Simulation summary

We ran r2SCAN+rVV10 shifted to the HSE06 gap on Cu2As4S3Cl2 (P21/m) and found that its refractive index at 589 nm for light polarized along b is 2.73, its index of refraction at 589 nm approximately perpendicular to the bc-plane is 2.85 and its RI at 589 nm (6° from the c axis) is 2.91.